Simulation summary

K4CdCl6 (R-3c), -1.5% (0001) biaxial strain; GW (G0W0 from r²SCAN); calculated VBM–CBM gap 6.86 eV
Hf2Al3 (Fdd2); r²SCAN+rVV10; calculated VBM–CBM gap 0.00 eV